1. Pb₃MgO₄ in P4/mmm, no. 123: rVV10 cell volume V 138.8 Å³, number of formula units Z 1